- SrAg2S2 (P-3m1): r2SCAN rms thermal displacement of Ag atoms parallel to c at 298 K 0.144 Å, u_rms of Ag perpendicular to c at 298 K 0.153 Å, rms thermal displacement of Sr atoms parallel to c at 298 K 0.104 Å, u_rms of Sr perpendicular to c at 298 K 0.096 Å, rms thermal displacement of S atoms parallel to c at 298 K 0.100 Å, u_rms of S perpendicular to c at 298 K 0.100 Å
- alpha-dysprosium sesquisulfide: r2SCAN root-mean-square displacement of dysprosium atoms along a at 298 K 0.085 Å, square root of the b-axis mean-square displacement of Dy at 298 K 0.072 Å, rms thermal displacement of Dy atoms parallel to c at 298 K 0.084 Å, root-mean-square displacement of sulfur atoms along a at 298 K 0.083 Å, square root of the b-axis mean-square displacement of S at 298 K 0.081 Å, rms thermal displacement of S atoms parallel to c at 298 K 0.082 Å
- Ba2NbVO6 (I4/mmm): r2SCAN+U rms thermal displacement of O atoms parallel to c at 298 K 0.077 Å, u_rms of O perpendicular to c at 298 K 0.077 Å
- SrUO4 (Pbcm): r2SCAN root-mean-square displacement of strontium atoms along a at 298 K 0.093 Å, square root of the b-axis mean-square displacement of Sr at 298 K 0.099 Å, rms thermal displacement of Sr atoms parallel to c at 298 K 0.107 Å, root-mean-square displacement of uranium atoms along a at 298 K 0.072 Å, square root of the b-axis mean-square displacement of U at 298 K 0.067 Å, rms thermal displacement of U atoms parallel to c at 298 K 0.063 Å
- LaBi2O4I (P4/mmm): r2SCAN rms thermal displacement of La atoms parallel to c at 298 K 0.095 Å, u_rms of La perpendicular to c at 298 K 0.071 Å, rms thermal displacement of Bi atoms parallel to c at 298 K 0.084 Å, u_rms of Bi perpendicular to c at 298 K 0.081 Å, rms thermal displacement of O atoms parallel to c at 298 K 0.102 Å, u_rms of O perpendicular to c at 298 K 0.084 Å
- LaScS3 (Pnma): r2SCAN root-mean-square displacement of lanthanum atoms along a at 298 K 0.104 Å, square root of the b-axis mean-square displacement of La at 298 K 0.073 Å, rms thermal displacement of La atoms parallel to c at 298 K 0.088 Å, root-mean-square displacement of scandium atoms along a at 298 K 0.091 Å, square root of the b-axis mean-square displacement of Sc at 298 K 0.085 Å, rms thermal displacement of Sc atoms parallel to c at 298 K 0.080 Å
- Cr5SnSe8 (Cm): r2SCAN root-mean-square displacement of selenium atoms along a at 298 K 0.098 Å, square root of the b-axis mean-square displacement of Se at 298 K 0.092 Å, rms thermal displacement of Se atoms parallel to c at 298 K 0.098 Å
- Mn3Fe2Ge3 (P63/mcm): r2SCAN rms thermal displacement of Mn atoms parallel to c at 298 K 0.091 Å, u_rms of Mn perpendicular to c at 298 K 0.090 Å, rms thermal displacement of Fe atoms parallel to c at 298 K 0.066 Å, u_rms of Fe perpendicular to c at 298 K 0.080 Å, rms thermal displacement of Ge atoms parallel to c at 298 K 0.081 Å, u_rms of Ge perpendicular to c at 298 K 0.074 Å